compound & symmetry & case & method & result \\
\hline
Ir$_2$SnSb & Pmc2$_1$ & - & r2SCAN & reflectivity at 450 nm 45 %; reflectivity at 550 nm 50 %; reflectivity at 633 nm 52 %; reflectivity at 650 nm 53 % \\
YNb$_6$Sn$_6$ & P6/mmm & - & r2SCAN & crystallographic density D$_x$ 8.11 g/cc; E$_{hull}$ (compound itself excluded from the hull) -21 meV atom⁻¹; atomisation energy per atom 5.15 eV atom⁻¹; density of states at the Fermi energy 0.17 per eV per atom \\
CaNiAsN (100) surface & P4/nmm & 5.5 Å film & PBEsol+DMFT & largest long-lived d-shell local moment in the paramagnetic state 0.025 μ_B; maximum equal-time d-shell moment 0.701 μ_B; mass enhancement factor 1.023 \\
famatinite InGa$_3$As$_4$ & - & - & r2SCAN & heat of formation -0.4 eV atom⁻¹ \\
ScTaO4 & C2/c & electrons & HSE06 with spin–orbit coupling & absolute Seebeck coefficient S(T = 600 K) at doping level N = 1e+18 cm⁻³ -721 uV/K; absolute Seebeck coefficient S(T = 600 K) at doping level N = 1e+19 cm⁻³ -523 uV/K; absolute Seebeck coefficient S(T = 600 K) at doping level N = 1e+20 cm⁻³ -328 uV/K; absolute Seebeck coefficient S(T = 600 K) at doping level N = 1e+21 cm⁻³ -157 uV/K \\
ZnCdGa$_4$O$_8$ & C2/m & - & r2SCAN+D3(BJ)-ATM & average volume per atom 11 Å3/atom \\
ZrTe3 & P21/m & (10-1) surface, ending in Te over 2 Te & r2SCAN+rVV10 & Te surface-atom displacement along the outward normal, referenced to the slab center -0.02 Å \\
Ta$_6$C$_5$ & P3$_1$12 & - & r2SCAN & average Bader volume per Ta atom 12.5 Å³; average Bader volume per C atom 11.4 Å³ \\
La$_2$MgNi$_3$P$_4$ & P$\bar{4}$m2 & - & r2SCAN & average Bader charge of La 1.57 e; average Bader charge of Mg 1.62 e; average Bader charge of Ni -0.11 e; average Bader charge of P -1.11 e \\
CuMn$_2$P$_2$N$_5$ & Cmc2$_1$ & - & r2SCAN+U & net magnetization 0.0 μB/atom \\
V$_3$NiRh$_4$ & Pmma & - & r2SCAN & Ni-site V$_{zz}$ -3.38 ×10²¹ V/m²; η of the EFG at Ni 0.56; magnitude of the Ni quadrupole coupling constant 13.2 MHz; highest Ni NQR frequency 6.96 MHz \\
Ba$_5$AgIn$_4$ & P4/mmm & - & r2SCAN & 5d-projected local density of states at the Fermi level per eV per barium atom 0.57; 4d-projected local density of states at the Fermi level per eV per silver atom 0.018; 5s-projected local density of states at the Fermi level per eV per indium atom 0.041; 5p-projected local density of states at the Fermi level per eV per indium atom 0.71 \\
alpha-CsSO$_2$F & Pnma & - & r2SCAN & heat of formation -1.9 eV atom⁻¹ \\
Cd$_7$ZnTe$_8$ & F$\bar{4}$3m & point defect $\mathrm{Li_{Cd}}$, site 24g at 0.0 0.25 0.25 & r2SCAN+rVV10 with HSE06 band edges & acceptor ionization energy (0/−1) 0.08 eV; trap depth E$_c$ − E$_t$ (0/−1) 1.53 eV \\
ZnIn$_2$Te$_2$S$_2$ & C2 & - & r2SCAN+rVV10 & heat of formation -0.6 eV atom⁻¹ \\
AgPdAs$_2$O$_7$ & C2 & - & r2SCAN & m$_e$* at 23° from [101] 1.4 m0; effective electron mass in the b direction 2.2 m0; m$_e$* at 2° from [10$\bar{1}$] 7.5 m0 \\